Computed values

HSE predicts that RbRa$_4$F$_{10}$ (I4/mmm, #139) has a max. abs. magnetic moment per F atom (within atomic spheres) of 0.20 μ_B.
HSE gives Cs2CoSiO4 (Cmc21) a max. abs. magnetic moment per Co atom (within atomic spheres) of 2.48 μ_B.
HSE predicts that RbCoTeO$_6$ (P312, #149) has a max. abs. magnetic moment per Co atom (within atomic spheres) of 1.70 μ_B.
HSE predicts that K$_5$Np$_3$O$_{12}$ (P-62m, #189) has a max. abs. magnetic moment per Np atom (within atomic spheres) of 0.61 μ_B.
HSE gives K$_3$AgMn$_2$Br$_9$ (P-3m1, #164) a max. abs. magnetic moment per Mn atom (within atomic spheres) of 4.38 μ_B and a max. abs. magnetic moment per Ag atom (within atomic spheres) of 0.13 μ_B.
HSE predicts that LiPbCrCl$_6$ (P-31c, #163) has a max. abs. magnetic moment per Cr atom (within atomic spheres) of 2.77 μ_B.
HSE predicts that Cu$_2$InIrO$_6$ (C2/c, #15) has a max. abs. magnetic moment per Cu atom (within atomic spheres) of 0.71 μ_B and a max. abs. magnetic moment per O atom (within atomic spheres) of 0.29 μ_B.
HSE gives PbCuP$_2$O$_7$ (P2$_1$/c, #14) a max. abs. magnetic moment per Cu atom (within atomic spheres) of 0.79 μ_B.
HSE gives NaCdCrCl$_6$ (P-31c, #163) a max. abs. magnetic moment per Cr atom (within atomic spheres) of 2.77 μ_B.
HSE predicts that Ni(UO$_2$)$_2$(PO$_4$)$_2$·12H$_2$O (P-1, #2) has a max. abs. magnetic moment per Ni atom (within atomic spheres) of 1.75 μ_B.
HSE predicts that Ce$_2$TaWN$_6$ (P2$_1$/c, #14) has a max. abs. magnetic moment per Ce atom (within atomic spheres) of 0.42 μ_B.
HSE predicts that Na$_6$MnBr$_8$ (Fm-3m, #225) has a max. abs. magnetic moment per Mn atom (within atomic spheres) of 4.59 μ_B.
HSE gives Co₂BaCsBr₈ (P1̄) a max. abs. magnetic moment per Co atom (within atomic spheres) of 2.62 μ_B and a max. abs. magnetic moment per Br atom (within atomic spheres) of 0.34 μ_B.
HSE gives CoFeF$_6$ (P-1, #2) a max. abs. magnetic moment per Fe atom (within atomic spheres) of 4.10 μ_B and a max. abs. magnetic moment per Co atom (within atomic spheres) of 3.21 μ_B.
HSE gives Mg2CrBr6 (C2/m) a max. abs. magnetic moment per Cr atom (within atomic spheres) of 3.57 μ_B.
HSE predicts that Ba$_2$CaCo$_2$O$_6$ (R-3m, #166) has a max. abs. magnetic moment per Co atom (within atomic spheres) of 2.76 μ_B and a max. abs. magnetic moment per O atom (within atomic spheres) of 0.29 μ_B.
HSE gives CuSn(PO$_4$)$_2$ (P2$_1$/m, #11) a max. abs. magnetic moment per Cu atom (within atomic spheres) of 0.78 μ_B.
HSE predicts that KSrCrCl$_6$ (P-31c, #163) has a max. abs. magnetic moment per Cr atom (within atomic spheres) of 2.78 μ_B.
HSE gives Sr$_{16}$V$_{12}$O$_{39}$ (P1, #1) a max. abs. magnetic moment per V atom (within atomic spheres) of 1.38 μ_B.
HSE gives LiCeIn$_2$Cl$_6$ (C2/m, #12) a max. abs. magnetic moment per Ce atom (within atomic spheres) of 0.98 μ_B.
HSE predicts that RbGe2VCl8 (P-1) has a max. abs. magnetic moment per V atom (within atomic spheres) of 1.73 μ_B.
HSE predicts that Fe$_4$(P$_4$O$_{13}$)(PO$_4$)(P$_2$O$_7$) (P-1, #2) has a max. abs. magnetic moment per Fe atom (within atomic spheres) of 4.06 μ_B and a max. abs. magnetic moment per O atom (within atomic spheres) of 0.50 μ_B.
HSE gives Ba$_3$Fe$_2$RuO$_9$ (P6$_3$mc, #186) a max. abs. magnetic moment per Fe atom (within atomic spheres) of 3.90 μ_B, a max. abs. magnetic moment per Ru atom (within atomic spheres) of 1.24 μ_B and a max. abs. magnetic moment per O atom (within atomic spheres) of 0.17 μ_B.
HSE gives Na$_2$LiTiCl$_6$ (P1, #1) a max. abs. magnetic moment per Ti atom (within atomic spheres) of 0.83 μ_B.